{"formula": "NbPd2V", "sg": "P4/mmm", "xc": "LDA", "electronic density of states near the Fermi level (within about 0.2 eV) [states/eV per atom]": 0.899}
{"formula": "BSc6Sn2", "sg": "Fm-3m", "xc": "r2SCAN", "remark": "metallic, and in good metals electrons carry most of the heat", "Pugh ratio (K/G)": 1.58, "longitudinal sound velocity v_L [km/s]": 5.54, "transverse speed of sound [km/s]": 3.24, "average elastic wave velocity v_m [km/s]": 3.60, "θ_D [K]": 386, "κ_ph,min [W/mK]": 0.87}
{"formula": "N2TeTh2", "sg": "I4/mmm", "case": "600 K", "xc": "r2SCAN", "frequency ω at which the normalized cumulative κ_L reaches 50% [cm⁻¹]": 78, "frequency ω at which the normalized cumulative κ_L reaches 90% [cm⁻¹]": 430}
{"formula": "Co3Ga2Al2", "sg": "R-3m", "xc": "r2SCAN", "volume [Å³ per atom]": 12.7}
{"formula": "Ca2Ga4Ir3Ru", "sg": "P-4m2", "xc": "r2SCAN", "partial DOS of Ca 3d states at E_F per eV and Ca atom": 0.15, "partial DOS of Ru 4d states at E_F per eV and Ru atom": 1.32, "partial DOS of Ir 5d states at E_F per eV and Ir atom": 0.45, "partial DOS of Ga 4s states at E_F per eV and Ga atom": 0.047, "partial DOS of Ga 4p states at E_F per eV and Ga atom": 0.24}
{"formula": "AlCu2Y", "sg": "Fm-3m", "xc": "r2SCAN", "elastic constant C44 [GPa]": 23.36, "Poisson's ratio (Voigt–Reuss–Hill average)": 0.370, "v_L (polycrystal) [km/s]": 4.785, "polycrystalline transverse sound velocity [km/s]": 2.172, "Debye temperature Θ_D from the average sound velocity [K]": 285.8}
{"formula": "CsH2PO4", "sg": "P21", "xc": "r2SCAN", "dimensionless Fröhlich coupling strength for electrons": 3.69, "conduction-band polaron binding energy [meV]": 172, "electron polaron effective mass [m_e]": 1.1, "Fröhlich electron-phonon coupling parameter for holes": 15.7, "average LO phonon energy [meV]": 44}
{"formula": "PtS2", "sg": "R-3m", "case": "substitutional chlorine impurity at the sulfur site (Cl(S))", "xc": "r²SCAN+rVV10 with HSE06 band edges", "number of unpaired spins in charge state +1": 0.00, "number of unpaired spins in charge state 0": 1}
{"formula": "melt-quenched amorphous O-Ge (33.3 at.% Ge, balance O)", "case": "interstitial nitrogen atom (N(i)), site-averaged", "xc": "HSE06", "remark": "this method failed its lab check; a learned potential made the glass", "E(+/0) - E_VBM [eV]": 2.39, "E_CBM - E(+/0) [eV]": 2.84, "E(0/-) - E_VBM [eV]": 3.88, "E_CBM - E(0/-) [eV]": 1.35}
{"formula": "Na2CeCu2S4", "sg": "C2/m", "xc": "HSE06", "calculated direct gap E_g^dir [eV]": 1.46, "calculated electronic band gap E_g with SOC included [eV]": 1.18, "calculated lowest direct bandgap including spin-orbit interaction [eV]": 1.39}
{"formula": "C3In2N6", "sg": "R-3c", "xc": "r2SCAN", "averaged In self-IFC [N/m]": 211, "averaged C self-IFC [N/m]": 893, "averaged N self-IFC [N/m]": 524}
{"formula": "Pb7STe6", "sg": "C2/m", "xc": "MS0", "remark": "doubtful: it includes the strain energy of another functional's geometry", "formation energy [eV per atom]": -0.37}
{"formula": "AsCuSr", "sg": "P63/mmc", "case": "holes in the valence band", "xc": "r²SCAN + SOC", "remark": "The undoped crystal's own electrons and holes change the coefficient by 10 μV/K or more up to 10¹⁹ per cm³ at 300 K, up to 10¹⁹ at 600 K and up to 10²⁰ at 900 K, and the second set's often at heavier doping and lower temperature too. Those values hang on the gap, and on giving electrons and holes the same relaxation time. r2SCAN usually makes a gap too narrow. HSE06 gives these bands a gap of 0.49 eV", "Seebeck coefficient S at T = 900 K and doping concentration 1e+18 cm⁻³ [μV/K]": 52, "Seebeck coefficient S at T = 900 K and doping concentration 1e+19 cm⁻³ [μV/K]": 63, "Seebeck coefficient S at T = 900 K and doping concentration 1e+20 cm⁻³ [μV/K]": 117}
{"formula": "Na2Sb2Th", "sg": "P-3m1", "xc": "r2SCAN", "m_e* [m_e]": 0.64}
{"formula": "BaCuLaO4", "sg": "I4mm", "xc": "r²SCAN and HSE06", "frequency of the strongest IR mode [cm⁻¹]": 234, "infrared intensity I_IR of the strongest IR-active phonon [km/mol]": 1757, "total infrared absorption intensity [km/mol]": 6111, "ω_LO,max [cm⁻¹]": 618}
{"formula": "LaPtZn2", "sg": "Cmcm", "xc": "r2SCAN", "unscreened free-carrier plasma energy ħω_p [eV]": 3.93, "minimum unscreened plasma energy over polarizations [eV]": 3.04, "ħω of the lowest plasmon [eV]": 12.88, "solar absorptance of an opaque sample [%]": 42, "VLT (10 nm film) [%]": 22, "bandwidth of hyperbolic dispersion [eV]": 0.00}